Simulation summary

When As in place of Si at the interface of SiO2 on Si(001), model with a dimer (1.69×10¹⁴ per cm²) is calculated with DFT (r2SCAN) (remark: includes band bending; an idealized interface; this method failed its lab check), the electron potential energy step due to the dopant, SiO₂ side minus Si side is -0.53 eV.